Computed values

| crystal | symmetry | functional | result |
|---|---|---|---|
| MgRuZn6 | No. 12 | r2SCAN | partial DOS of Ru 4d states at EF per eV and Ru atom 0.77; partial DOS of Zn 3d states at EF per eV and Zn atom 0.006 |
| LiMg2ScSe4 | No. 10 | r²SCAN shifted to the HSE06 gap | n (λ = 589 nm, E at 40° to c) 2.69; refractive index along the b axis at 589 nm 2.80; refractive index at 589 nm in a direction 21° from the a axis 2.85 |